Calculated properties

CaIn2F8 (space group C2/m); r2SCAN+SOC; magnitude of the valence-band spin splitting: 0.00 meV; valence-band spin-splitting strength αv: 0.00 eV Å; spin splitting of the conduction band: 0.00 meV; spin-splitting strength α in the conduction band: 0.00 eV Å
SrCa2PbS4 (space group Imma); r2SCAN+SOC; magnitude of the valence-band spin splitting: 0.00 meV; valence-band spin-splitting strength αv: 0.00 eV Å; spin splitting of the conduction band: 0.00 meV; spin-splitting strength α in the conduction band: 0.00 eV Å